Crystal & Symmetry & Theory & 5d orbital population per Lu atom (occupied states) & Occupied Lu 5d band center relative to the Fermi level [eV] & 4f orbital population per Lu atom (occupied states) & Occupied Lu 4f band center relative to the Fermi level [eV] & 3d orbital population per Fe atom (occupied states) & Occupied Fe 3d band center relative to the Fermi level [eV] \\
\hline
LuFe4Al8 & I4/mmm & r2SCAN meta-GGA & 2.5 & -2.68 & 14 & -4.71 & 6.9 & -2.29 \\